DFT results

Calculations on SmPd₂Al₃ (#191) with linear response in r2SCAN yield a λ_ep (r2SCAN, with any SOC correction) of 0.42.

Calculations on Mo₃B₄ (#71) (spin-orbit: if heavy) with linear response in r2SCAN yield a λ_ep (r2SCAN, with any SOC correction) of 0.85.